| crystal | symmetry | method | result |
|---|---|---|---|
| rhombohedral W$_2$(PO$_4$)$_3$ | R$\bar{3}$, #148 | r2SCAN+U | nearest neighbours (P–O) 1.52 Å; nearest neighbours (W–O) 1.94 Å |
| triclinic S$_4$I$_2$O$_{15}$ | P1, #1 | r2SCAN+rVV10 | nearest neighbours (S–O) 1.42 Å; nearest neighbours (I–O) 1.96 Å |
| tetragonal AgCuF$_3$ | I4/mmm, #139 | DFT-r2SCAN | nearest neighbours (Cu–F) 1.86 Å; nearest neighbours (Ag–F) 2.79 Å |
| cubic ScMgRuCu | F$\bar{4}$3m, #216 | DFT-r2SCAN | nearest neighbours (Mg–Ru) 2.73 Å; nearest neighbours (Sc–Cu) 2.73 Å; nearest neighbours (Sc–Ru) 2.73 Å |
| Ni3Ir | Pnma | DFT-r2SCAN | nearest neighbours (Ni–Ir) 2.50 Å; nearest neighbours (Ni–Ni) 2.52 Å |
| Y2Au2Ga3 | C2/m | DFT-r2SCAN | nearest neighbours (Ga–Ga) 2.54 Å; nearest neighbours (Au–Ga) 2.67 Å; nearest neighbours (Y–Au) 3.05 Å |
| monoclinic La$_2$Cu$_2$O$_5$ | C2/c, #15 | DFT-r2SCAN | nearest neighbours (Cu–O) 1.87 Å; nearest neighbours (La–O) 2.38 Å |
| triclinic C$_{10}$H$_{24}$CuN$_4$O$_{14}$ | P$\bar{1}$, #2 | r2SCAN+rVV10 | nearest neighbours (H–O) 0.97 Å; nearest neighbours (N–H) 1.02 Å; nearest neighbours (H–C) 1.09 Å; nearest neighbours (C–O) 1.24 Å; nearest neighbours (Cu–O) 1.95 Å |